Task: estimate the DFT-r2SCAN result for NpMn2Ge2 in I4/mmm.
Answer: conventional cell volume (10 atoms) 184.7 Å³

Q: What does PBE0 give for Ag3CrF6 in R-3c?
A: The conventional cell volume (hexagonal axes, 60 atoms) is 918.0 Å³.

Q: What does DFT-PBEsol give for EuMn2Bi2 in P-3m1 (remark: not the ground state)?
A: The conventional cell volume (5 atoms) is 135.4 Å³.

Q: What does DFT-r2SCAN give for Rb2MgBr4 in I4/mmm?
A: The conventional cell volume (14 atoms) is 481.6 Å³.

Q: What does DFT-r2SCAN give for Be3Zn3S5Se in P3m1?
A: The conventional cell volume is 209.7 Å³ and the number of atoms in the cell is 12.

Task: estimate the DFT-HSE06 result for CsAuS in Cmcm.
Answer: conventional cell volume 424.8 Å³ and number of atoms in the cell 12

Task: estimate the r2SCAN+rVV10 result for Y3Ir2CuAl3 in P-62m.
Answer: conventional cell volume (9 atoms) 168.2 Å³ and volume per atom 18.69 Å³

Task: estimate the r2SCANh+SOC result for Sc2TlInSe4 in P2/m.
Answer: conventional cell volume 206.4 Å³ and number of atoms in the cell 8

Task: estimate the r2SCAN+rVV10 result for CSi3 in C2/m.
Answer: conventional cell volume 239.3 Å³ and number of formula units Z 4

Task: estimate the rigid-ion Morse (force field) result for MgZnO2 in P-3m1.
Answer: conventional cell volume 111.4 Å³ and number of formula units Z 3

Q: What does DFT-PBEsol give for Mg3CdPt4In4 in P-43m?
A: The conventional cell volume (12 atoms) is 251.4 Å³ and the volume per atom is 20.95 Å³.

Q: What does SevenNet-l3i5 (machine-learned potential) give for Sr3Ti2NbO9 in P4/mmm?
A: The conventional cell volume is 191.7 Å³, the number of formula units Z is 1 and the volume per atom is 12.78 Å³.